Calculated properties

- Co4Ni5 (I4/mmm, #139): r²SCAN total magnetic moment 10.85 μB per formula unit
- LiV2F7 (C2/c, #15): PBE+U total magnetic moment 4.0 μB per formula unit
- Sc4ZrTaCo6 (I4/mmm, #139): r²SCAN (remark: another spin order may be lower) total magnetic moment 3.53 μB per formula unit
- NaAg2AlF6 (Fm-3m): r²SCAN total magnetic moment 0.00 μB per formula unit
- Fe4Al3Si (P4/mmm, #123): r²SCAN (remark: other calculations of this phase find no net moment) total magnetic moment 1.92 μB per formula unit
- AuGa (Pm-3m, #221): r²SCAN total magnetic moment 0.00 μB per formula unit
- α-NaFeO2-type SrHfN2 (R-3m): r²SCAN total magnetic moment 0.00 μB per formula unit
- AgNbO3 (R-3c): r²SCAN total magnetic moment 0.00 μB per formula unit